Calculated properties

Q: What does MACE-MPA-0 (machine-learned potential) give for calcium metaplumbate (CaPbO₃) in Pnma, orthorhombic?
A: The volume of the unit cell (Z = 4) is 282.6 Å³.

Q: What does r²SCAN give for B1 C1 Nb1 V1 in P3m1, trigonal?
A: The volume of the unit cell (Z = 1) is 41.91 Å³.

Task: estimate the r2SCAN+D3(BJ) result for ZrTiSi2 in Pmn21.
Answer: volume of the unit cell 127.6 Å³, number of atoms in the cell 8 and volume per atom 15.94 Å³

Q: What does r2SCAN+rVV10 give for chromium sulfide bromide (CrSBr) in P4₂/mmc, tetragonal?
A: The volume of the unit cell (Z = 4) is 254.9 Å³.

Q: What does r2SCAN+SOC give for ZrTa in Cmmm?
A: The volume of the unit cell (Z = 2) is 80.33 Å³.

Q: What does GGA-PBEsol give for MgBeZnTe3 in P3m1?
A: The volume of the unit cell (6 atoms) is 165.4 Å³.

Q: What does PET-OMat-S (machine-learned potential) give for Hg1 Mg5 S2 Te4 in P3m1, trigonal?
A: The volume of the unit cell is 369.5 Å³, the number of formula units Z is 1 and the volume per atom is 30.79 Å³.

Q: What does r²SCAN give for zinc (Zn) in R-3m, rhombohedral?
A: The volume of the unit cell (hexagonal axes, 9 atoms) is 131.4 Å³ and the volume per atom is 14.60 Å³.

Task: estimate the HSE result for Cd1 Se3 Te1 Zn3 in R3m, rhombohedral.
Answer: volume of the unit cell (hexagonal axes) 623.1 Å³ and number of formula units Z 3

Q: What does SCAN give for Hf1 In1 Se1 in P4/nmm, tetragonal?
A: The volume of the unit cell is 125.7 Å³ and the number of atoms in the cell is 6.

Q: What does MS2 give for B2 LuIr in Pm-3m?
A: The volume of the unit cell is 36.52 Å³ and the number of atoms in the cell is 2.

Task: estimate the r²SCAN result for Ba1 Hg1 Pt1 in P4/nmm, tetragonal.
Answer: volume of the unit cell 166.2 Å³, number of formula units Z 2 and volume per atom 27.70 Å³

Q: What does r2SCAN+U give for SrV2O(PO4)2 in Pnma?
A: The volume of the unit cell is 704.5 Å³ and the number of formula units Z is 4.

Q: What does OFR2 give for diniobium carbide (Nb₂C) in P-3m1, trigonal?
A: The volume of the unit cell (Z = 1) is 41.80 Å³ and the volume per atom is 13.93 Å³.

Task: estimate the r²SCAN result for rubidium tetrafluoroaluminate (RbAlF₄) in P4/mmm, tetragonal.
Answer: volume of the unit cell (Z = 2) 171.8 Å³

Q: What does r2SCAN+D4 give for Sb4Te in R-3m?
A: The volume of the unit cell (hexagonal axes, 60 atoms) is 1869 Å³.